scheelite-type GdO4V was studied in r2SCAN, where its elastic constant (C11) equals 243 GPa, its elastic constant (C12) equals 125 GPa, its elastic constant (C13) equals 104 GPa, its elastic constant (C33) equals 214 GPa, its elastic constant (C44) equals 59.4 GPa and its elastic constant (C66) equals 75.6 GPa.
CuNiRhZr (space group No. 47) was studied in r2SCAN, where its states at the Fermi level per eV per atom of its element (Zr 4d) equals 0.37, its states at the Fermi level per eV per atom of its element (Ni 3d) equals 0.14, its states at the Fermi level per eV per atom of its element (Rh 4d) equals 0.055 and its states at the Fermi level per eV per atom of its element (Cu 3d) equals 0.090.
Al8Co2Sm (space group No. 55) was studied in r2SCAN, where its nearest neighbours (Co–Al) equals 2.31 Å and its nearest neighbours (Sm–Al) equals 3.11 Å.
Y6Bi5Te (space group C2/m) was studied in r²SCAN+rVV10, where its resistivity times mean free path along worst axis equals 42.5 ×10⁻¹⁶ Ω m².